## KrF2(112) (I4/mmm)/SnF4(001) (I4/mmm)
r²SCAN+rVV10 results
work of separation (WoS): 0.181 J m-2
minimum atom–atom distance between film and substrate: 2.65 Å
interface dipole: -0.519 eV

## C6Cs2KN6Rh [P2_1/c], (001)-oriented surface, N termination above a half-occupied layer of Cs and C
DFT-r2SCAN results
γ_surf: 0.19 J m-2

## CrNi2Pd9 [P4/mmm]
DFT-r2SCAN results
Ni–Pd nearest-neighbor distance: 2.70 Å
dNN(Pd–Pd): 2.71 Å
Cr–Pd nearest-neighbor distance: 2.72 Å

## CaLaNS [R3m]
DFT-r2SCAN results
remark: signs depend on the cell's orientation
electronic contribution to the Pockels coefficient r22: -0.84 pm/V
electronic contribution to the Pockels coefficient r33: 0.17 pm/V
electronic contribution to the Pockels coefficient r13: 0.64 pm/V
electronic contribution to the Pockels coefficient r51: 0.70 pm/V

## Ni2SnY [Fm-3m]
DFT-r2SCAN results
CIELAB lightness L*: 74
a* (CIELAB colour): 8
CIE b*: 10
chroma (C*ab): 12

## forsterite (dimagnesium silicate) [Pnma], silicon interstitial, in the growth that favours it most
r²SCAN with HSE06 band edges results
remark: further charges may be stable
energy of defect formation with the Fermi level at the gap centre: 4.29 eV

## β-beryllium monoxide
DFT (LDA) results
me*: 0.61 mₑ

## amorphous Si23B12.4O64.6
r²SCAN+rVV10 results
remark: a learned potential made the glass
mass density (ρ): 2.078 g/cm³
Young's modulus: 44.012 GPa
⟨CN_cation⟩: 3.652
average bond length: 1.546 Å
ΔE_form: -2.832 eV/atom

## AsBeNa [P6_3/mmc]
DFT-r2SCAN results
calculated bandgap energy: 1.66 eV

## Ca3MnN3 [Cmcm], helium interstitial defect
DFT-r2SCAN results
binding energy of a single interstitial He atom: -1.23 eV
effective volume of one added helium atom: 4.2 Å^3
change in total cell magnetisation on addition of one helium atom: 0.00 μ_B

## CuO4Pb2 [I4/mmm]
DFT-PBEsol results
C33: 233.1 GPa
C44: 39.04 GPa
ν_VRH: 0.336
polycrystalline longitudinal sound velocity: 4.477 km s⁻¹
shear sound speed (polycrystalline): 2.226 km s⁻¹
elastic-constant Debye temperature TD: 317.7 K

## MgCdZnHgS4 [I-4]
DFT-HSE06 results
calculated minimum direct energy gap: 2.364 eV